First-principles data

We ran SevenNet-0 (machine-learned potential) on LaAu2InO4 (space group P-3m1) and found that its volume is 17.7 Å³ per atom.
We ran r2SCAN+rVV10 on Cu(110) (Fm-3m) on a FeNi(100) (P4/mmm) substrate, coincidence cell 3 and found that its work of separation is 4.86 J/m², its shortest distance across is 2.50 Å and its contact potential is 0.0732 eV.
When a Ga-for-B substitution in SrPt2B (space group P3212) (1/9 substitution) is calculated with r2SCAN+SOC (remark: doubtful: it includes the strain energy of another functional's geometry), the substitution energy is -0.34 eV.
We ran r²SCAN on CaMgAu4 (space group C2/m) and found that its states at Fermi level with spin-orbit coupling is 0.33 per eV per atom.
When TiCoIrZn (space group F-43m) is calculated with r²SCAN, the plasma frequency is 2.63 eV, the rms Fermi velocity is 3.64 ×10⁵ m/s and the resistivity times mean free path is 28.1 ×10⁻¹⁶ Ω m².
When RbNbOBr2Cl2 (space group C2) is calculated with r2SCAN+rVV10, the energy above hull is 13 meV/atom, the cohesive energy is 4.20 eV/atom and the density is 3.74 g/cm³.
We ran r²SCAN on SmRu3B2 (space group P6/mmm) and found that its permittivity at 633 nm (ε1) is -2.2 and its permittivity at 633 nm (ε2) is 15.
We ran HSE on LaCdAsO (space group P4/nmm) and found that its energy of formation is -1.93 eV per atom.